Within DFT (PBEsol), a MnRh3Ga2(11-20) slab [P-3m1] (6.3 Å film) is found to have a specific surface energy of 1.96 J m⁻².
Within HSE12s, a ScPdIn2(001) slab [Cmcm] (14.5 Å film) (remark: doubtful: it includes the strain energy of another functional's geometry) is found to have a specific surface energy of 1.34 J m⁻².
Within r2SCAN meta-GGA, a Zr54Os17(112) slab [Immm] is found to have a specific surface energy of 1.93 J m⁻².
Within RPBE, the (11-23) surface of CdSnBiAs [R3m] is found to have a specific surface energy of 0.07 J m⁻².